{"formula": "trigonal Ta2Pt2Se5Te3", "sg": "P3m1", "xc": "optB86b-vdW", "density of states within about 0.4 eV of the Fermi level [states/eV per atom]": 0.424}
{"formula": "monoclinic Pd6CuAs", "sg": "C2/m", "xc": "r2SCAN+SOC", "density of states within about 0.4 eV of the Fermi level [states/eV per atom]": 0.675}
{"formula": "W3MoCu2Al10", "sg": "P4/mmm", "case": "-0.5% biaxial strain in the (001) plane", "xc": "TM", "remark": "doubtful: the average over energy may be far from the value at the Fermi level itself, and can even change the other way", "density of states within about 0.4 eV of the Fermi level [states/eV per atom]": 0.157}
{"formula": "trigonal AuCu5Sn3Bi3", "sg": "P3m1", "case": "neutral antisite Sn on the Cu sublattice (SnCu) (site 5 of 5), 36-atom cell", "xc": "PBEsol", "density of states within about 0.4 eV of the Fermi level [states/eV per atom]": 0.371}